DFT results

Within DFT-r2SCAN, Cu2PtSi (space group Immm) is found to have a unit cell volume of 101.4 Å³ and a number of atoms in the cell of 8.

Al2InAs3 (space group P3m1, no. 156) was studied in DFT-r2SCAN, where its unit cell volume (6 atoms) equals 147.8 Å³.

Within PET-OMat-S (machine-learned potential), Pt5La (space group P6/mmm, no. 191) is found to have a unit cell volume (Z = 1) of 113.8 Å³.

Within DFT-r2SCAN, Ti2MgO3 (space group R-3m, no. 166) is found to have a unit cell volume (hexagonal axes, 18 atoms) of 169.6 Å³.

Within revPBE+D3, HgF2 (space group Fm-3m, no. 225) is found to have a unit cell volume (Z = 4) of 179.5 Å³ and a volume per atom of 14.96 Å³.

Within PET-OMat-S (machine-learned potential), SnV2O6 (space group C2/c) is found to have a unit cell volume (Z = 4) of 426.3 Å³ and a volume per atom of 11.84 Å³.

ordered Ge0.2Sn0.8 (space group R-3m, no. 166) was studied in DFT-PBEsol, where its unit cell volume (hexagonal axes, 30 atoms) equals 972.7 Å³.

ordered Ge0.2Si0.8 (space group C2/m, no. 12) was studied in DFT-PBE, where its unit cell volume equals 422.3 Å³, its number of atoms in the cell equals 20 and its volume per atom equals 21.12 Å³.

Within DFT-r2SCAN, HgCdSSe (space group R3m) is found to have a unit cell volume (hexagonal axes) of 328.9 Å³ and a number of formula units Z of 3.

Within PET-OMat-S+D3(BJ) (machine-learned potential), Ca6Sr2SiGe3 (space group Pm, no. 6) is found to have a unit cell volume of 337.7 Å³ and a number of formula units Z of 1.

Sn3Zr5 (space group P63/mcm, no. 193) was studied in revPBE+D3, where its unit cell volume equals 348.6 Å³, its number of atoms in the cell equals 16 and its volume per atom equals 21.79 Å³.

zinc-blende CdS was studied in DFT-r2SCAN, where its unit cell volume equals 202.7 Å³ and its number of atoms in the cell equals 8.

Within DFT-r2SCAN, Ba3In2As4 (space group C2/m) is found to have a unit cell volume (Z = 2) of 575.4 Å³.

Within DFT-r2SCAN, In6N4PAs (space group P3m1) is found to have a unit cell volume of 227.8 Å³ and a number of atoms in the cell of 12.

Within r2SCAN+SOC, Ni2PdVGe2 (space group P4mm, no. 99) is found to have a unit cell volume (Z = 1) of 79.78 Å³.

Li2CdSTe (space group P3m1) was studied in DFT-HSE06, where its unit cell volume (Z = 1) equals 111.9 Å³.

TaC (space group F-43m) was studied in rev-vdW-DF2, where its unit cell volume (Z = 4) equals 111.1 Å³ and its volume per atom equals 13.88 Å³.

Within DFT-PBEsol, diamond cubic Si is found to have a unit cell volume of 160.6 Å³, a number of atoms in the cell of 8 and a volume per atom of 20.08 Å³.

Within DFT-r2SCAN, AuAg3Pd20 (space group I4/mmm, no. 139) is found to have a unit cell volume (Z = 2) of 734.0 Å³ and a volume per atom of 15.29 Å³.

IrMnSi (space group Pnma, no. 62) was studied in DFT-PBEsol, where its unit cell volume equals 162.2 Å³ and its number of atoms in the cell equals 12.

Within DFT-PBE, Tc2ThSi2 (space group I4/mmm, no. 139) is found to have a unit cell volume of 178.7 Å³ and a number of atoms in the cell of 10.

CdSrS2 (space group R-3m, no. 166) was studied in DFT-r2SCAN, where its unit cell volume (hexagonal axes, 12 atoms) equals 283.7 Å³.

cubic AgCs2SbBr6 was studied in CHGNet 0.3.0 (machine-learned potential), where its unit cell volume equals 1464 Å³, its number of formula units Z equals 4 and its volume per atom equals 36.61 Å³.

ScTiBr6 (space group R-3, no. 148) was studied in SevenNet-l3i5 (machine-learned potential), where its unit cell volume (hexagonal axes) equals 701.0 Å³ and its number of atoms in the cell equals 24.